Computed values

1. Co$_{4}$CuInSe$_{8}$ (F$\bar{4}$3m, No. 216): DFT-r2SCAN average on-site force constant of Cu 54 N/m, average on-site force constant of Co 214 N/m, average on-site force constant of In 163 N/m, average on-site force constant of Se 165 N/m
2. AsSbSe$_{3}$ (P2$_{1}$/m, No. 11): r²SCAN+SOC (remark: The undoped crystal's own electrons and holes change the coefficient by 10 μV/K or more up to 10¹⁹ per cm³ at 600 K and up to 10²⁰ at 900 K, and the second set's often at heavier doping and lower temperature too. Those values, of which some even have their sign reversed, hang on the gap, and on giving electrons and holes the same relaxation time. r2SCAN usually makes a gap too narrow. HSE06 gives these bands a gap of 0.54 eV) thermoelectric power of the undoped crystal along its least conducting principal axis at 300 K -275 μV/K, thermoelectric power of the undoped crystal along its least conducting principal axis at 600 K -56 μV/K, thermoelectric power of the undoped crystal along its least conducting principal axis at 900 K -124 μV/K
3. BaScZn (P4/mmm): OFR2 (remark: doubtful: it includes the strain energy of another functional's geometry) ΔH$_{f}$ 0.0 eV/atom
4. As$_{2}$HgNa$_{4}$ (R$\bar{3}$m, No. 166): r²SCAN+rVV10 shifted to the HSE06 gap long-wavelength refractive index 2.55, electronic contribution to the dielectric constant 6.50, n at 589 nm 3.10, long-wavelength refractive-index anisotropy 0.873, birefringence at 589 nm 1.508, direct absorption onset at α = 1 μm⁻¹ 1.85 eV
5. F-43m AlAs(110) on P3121 BaZnO2(01-12): r²SCAN+rVV10 with HSE06 band edges VBO (AlAs − BaZnO$_{2}$) 1.50 eV, CBO (AlAs − BaZnO$_{2}$) -0.51 eV
6. SrBaNBr (R-3m): DFT (LDA) lowest q = 0 optical phonon frequency ν$_{opt}$ (minus sign if imaginary) 39.41 cm⁻¹
7. F$_{12}$NiTa$_{2}$ (P$\bar{1}$, No. 2), 2D sheet, 1 layer: r²SCAN+rVV10 cleavage energy 0.3 J/m2
8. La$_{2}$MgRh$_{3}$Sb$_{4}$ (P$\bar{4}$m2, No. 115): DFT-r2SCAN DOS at E$_{F}$ 0.38 per eV per atom
9. Ba3OTe2 (Pnma): r²SCAN+rVV10 44 component of the elastic stiffness tensor in Voigt notation 18.7 GPa, 55 component of the elastic stiffness tensor in Voigt notation 17.9 GPa, 66 component of the elastic stiffness tensor in Voigt notation 24.6 GPa
10. ilmenite NiO$_{3}$Ti (R$\bar{3}$, No. 148): r²SCAN+DMFT at 600 K with a fixed double counting proportion of states on the magnetic ions at the poorer edge of the DMFT band gap, defined as 0 if the gap is absent or set by a broad band 22 %
11. S$_{8}$Se$_{2}$Sn$_{4}$V (P3m1, No. 156): DFT-HSE06 maximum local spin moment 1.374 μB
12. BaGe$_{2}$Mn$_{2}$ (I4/mmm, No. 139), spins alternating (110) planes: vdW-DF2 cell volume per atom 24 Å^3/atom
13. Ge$_{2}$Se$_{6}$Te (C2/m, No. 12), +1.6% biaxial strain in the (010) plane, other dimensions held: OFR2 DOS within ~0.2 eV of E$_{F}$ 0.147 states/eV per atom
14. 6H-Cl$_{3}$MgRb: r²SCAN+SOC spin splitting of the valence band 0.00 meV, coefficient α of the SOC-induced valence-band spin splitting 0.00 eV Å, spin splitting of the conduction band 0.00 meV, k-linear conduction-band spin-splitting coefficient 0.00 eV Å
15. LaPd$_{2}$Zn (R$\bar{3}$m, No. 166): DFT-r2SCAN lightness in the CIE L*a*b* color space 73, CIE 1976 a* coordinate 9, color parameter b* -1, CIELAB chroma 10
16. FeGaO$_{6}$Ru (P$\bar{3}$1c, No. 163), at 300 K: r²SCAN+U cutoff frequency for 50% of the phonon heat transport in 100 nm grains 89 cm⁻¹, cutoff frequency for 90% of the phonon heat transport in 100 nm grains 207 cm⁻¹
17. B$_{2}$BaO$_{6}$Zr (R$\bar{3}$c, No. 167): DFT-r2SCAN electron effective mass for density of states calculations 1.7 mₑ, N$_{c}$ at 300 K 5.5e+19 cm^-3, energy offset of the second conduction band from the first 0.00 eV, hole effective mass 3.2 mₑ, effective hole mass for density of states calculations 3.5 mₑ, N$_{V}$ (300 K) 1.6e+20 cm^-3
18. Ca$_{2}$HfP$_{4}$Ta (P2/m, No. 10): DFT-r2SCAN d$_{NN}$(Ta–P) 2.57 angstrom, d$_{NN}$(Hf–P) 2.63 angstrom, d$_{NN}$(Ca–P) 2.82 angstrom
19. IrNa$_{4}$O$_{6}$Sb (C2, No. 5), 121Sb Mössbauer spectroscopy: DFT-r2SCAN δ$_{IS}$ (Sb, rel. to InSb) 5.63 mm/s, signed quadrupole coupling constant (QCC) of Sb -2.30 mm/s, V$_{zz}$ at the Sb nucleus 5.25 ×10²¹ V/m², η$_{Q}$(Sb) 0.29
20. CoHf$_{2}$Mn$_{3}$ (R$\bar{3}$m, No. 166): DFT-r2SCAN density of states at the Fermi level with spin-orbit coupling 0.42 per eV per atom, cohesion energy calculated with SO coupling 4.61 eV/atom
21. F$_{6}$K$_{3}$Zn (P2$_{1}$/c, No. 14): DFT-r2SCAN Zn-3d N(E$_{F}$) per eV per Zn atom 1.69, F-2p N(E$_{F}$) per eV per F atom 0.84
22. Ag3AuSe2 (R32): DFT-r2SCAN lowest q = 0 optical phonon frequency ν$_{opt}$ (minus sign if imaginary) 51.77 cm⁻¹
23. K$_{2}$O$_{3}$Te (P$\bar{3}$, No. 147), Te antisite on the K site (TeK), site 1b at 0 0 0.5: r²SCAN with HSE06 band edges number of unpaired electrons in the +3 charge state 0.00, number of unpaired electrons in the +1 charge state 0.00, number of unpaired electrons in the -1 charge state 0.00, number of unpaired electrons in the -2 charge state 1, number of unpaired electrons in the -3 charge state 0.00
24. CoO$_{5}$SrTa (C2/c, No. 15): DFT-HSE06 calculated electronic band gap 2.9 eV
25. (021) perovskite CrO$_{3}$Sc surface: DFT-r2SCAN specific surface energy 1.9 J/m2
26. Eu$_{2}$O$_{7}$Ti$_{2}$ pyrochlore: DFT-r2SCAN formation energy relative to the convex hull 0.0 meV per atom, E$_{coh}$ 6.40 eV/atom, density 6.40 g cm⁻³ [experimental value: density = 6510 kg/m³]
27. GeSbTe$_{3}$, As incorporated on the Ge sublattice (AsGe) in a sheet, 25% As: AM05 WF 4.8 eV
28. (010) orthorhombic-II HfO$_{2}$ surface, 9.9 Å film: HLE16 E$_{vac}$ − E$_{VBM}$ 9.1 eV
29. a-Er$_{0.6}$Si$_{0.4}$O$_{1.7}$/Si gate stack: DFT-r2SCAN (remark: a learned potential made the glass; this method failed its lab check) density of the dielectric 6.204 g cm⁻³, ε$_{∞}$ of the gate dielectric 3.076
30. ordered Hf$_{0.25}$Zr$_{0.75}$Bi (Pmmn, No. 59): r²SCAN+rVV10 Drude plasma energy ħΩ_p 4.04 eV, RMS Fermi velocity 5.39 ×10⁵ m/s, product of resistivity and mean free path 17.6 ×10⁻¹⁶ Ω m², min. plasma freq. 2.63 eV, maximum plasma frequency 4.71 eV, resistivity scaling figure of merit ρλ for the best axis 13.5 ×10⁻¹⁶ Ω m²
31. Ca2FeO3Br (P4/nmm), sheet, 2 layers: r²SCAN+D3(BJ) (remark: not the ground state) magnetic moment per atom 0.7 μB per atom
32. Cu$_{2}$Ga$_{2}$Se$_{3}$Te (C2, No. 5), temperature: 900, bands: hse06, carriers: holes, doping: 19: strained cells' levels (r²SCAN, without spin-orbit coupling) deformation potential E$_{def}$ of the valence band 2.1 eV